Computed values

CdZnSi2As4 (space group I-4) by r2SCAN with spin–orbit coupling => intrinsic Seebeck coefficient at 900 K -356 μV K⁻¹
ZnGaAlTe4 (space group I-4) by r2SCAN with spin–orbit coupling => intrinsic Seebeck coefficient at 900 K -48 μV K⁻¹